Calculated properties

At the r2SCAN+rVV10 level, CaSeO4·2H2O (#15) shows a valence-band density-of-states effective mass of 14 m_0, an effective density of states in the valence band at room temperature of 1.3e+21 cm^-3 and an energy separation between the two highest valence bands of 0.01 eV. At the r2SCAN+rVV10 level, Na2IrO6H6 (#2) shows a valence-band density-of-states effective mass of 7.6 m_0, an effective density of states in the valence band at room temperature of 5.2e+20 cm^-3 and a ΔE to next VB (same spin) of 0.22 eV. At the r2SCAN+rVV10 level, La2Te5O13 (#2) shows a valence-band density-of-states effective mass of 4.4 m_0, an effective density of states in the valence band at room temperature of 2.3e+20 cm^-3 and an energy separation between the two highest valence bands of 0.06 eV. According to r2SCAN+rVV10, CrLiGeTe3 (#11) has a valence-band density-of-states effective mass of 1.0 m_0, an effective density of states in the valence band at room temperature of 2.6e+19 cm^-3 and a ΔE to next VB (same spin) of 0.11 eV. At the r2SCAN+rVV10 level, Sb3O2F5 (#13) shows a valence-band density-of-states effective mass of 8.9 m_0, an effective density of states in the valence band at room temperature of 6.7e+20 cm^-3 and an energy separation between the two highest valence bands of 0.00 eV. According to r2SCAN+rVV10, PuSnCl5 (P21/m) has a valence-band density-of-states effective mass of 11 m_0, an effective density of states in the valence band at room temperature of 8.9e+20 cm^-3, a ΔE to next VB (same spin) of 0.00 eV and an E_VBM − E_VBM(opposite spin) of 1.06 eV. According to r2SCAN+U+rVV10, PdFeCl5 (#15) has a valence-band density-of-states effective mass of 4.3 m_0, an effective density of states in the valence band at room temperature of 2.2e+20 cm^-3 and a ΔE to next VB (same spin) of 0.02 eV. According to r2SCAN+U+rVV10, Os2CoF12 (#2) has a valence-band density-of-states effective mass of 11 m_0, an effective density of states in the valence band at room temperature of 9.8e+20 cm^-3 and a ΔE to next VB (same spin) of 0.00 eV.